Computed values

Formula, Space group, Case, Theory, Result
Ta-V-Cr compound Ta3VCr8, P3m1, -, DFT-r2SCAN, calculated electronic band gap Eg with SOC included 0.00 eV
Ge0.933Zn0.067Te, R3m, random-alloy phase, r2SCAN+rVV10, ⟨dNN(Ge–Te)⟩ 2.81 Å; ⟨dNN(Zn–Te)⟩ 2.62 Å
1L-PtSeS/1L-PbI2, -, -, r2SCAN+rVV10, interlayer adhesion energy 10.69 meV/Å²; interface spacing 3.551 Å; potential step due to the interface dipole 0.118 eV
barium strontium iridium oxide Ba2SrIr3O12, Cm, -, DFT-r2SCAN, number of electrons in occupied 5p states per Ba atom 5.9; centre of gravity of the occupied Ba 5p states with respect to the Fermi energy -11.64 eV; number of electrons in occupied 5d states per Ir atom 6.1; centre of gravity of the occupied Ir 5d states with respect to the Fermi energy -4.92 eV; number of electrons in occupied 2p states per O atom 4.9; centre of gravity of the occupied O 2p states with respect to the Fermi energy -3.50 eV